DFT results

Pt$_5$Mo$_3$ [Pmm2] was studied in EAM (force field), where its cell volume V equals 122.9 Å³ and its number of atoms in the cell equals 8.

ordered Cs$_{0.25}$Rb$_{0.75}$Au [R$\bar{3}$m] was studied in DFT-r2SCAN, where its volume of the conventional unit cell (hexagonal axes, 24 atoms) equals 854.6 Å³ and its volume per atom equals 35.61 Å³.

MgHgS$_2$ [P3m1] was studied in DFT (LDA), where its volume of the conventional unit cell equals 93.05 Å³ and its number of formula units Z equals 1.

Cu$_2$RuNb [P4/mmm] was studied in DFT (LDA), where its unit-cell volume equals 52.14 Å³ and its number of formula units Z equals 1.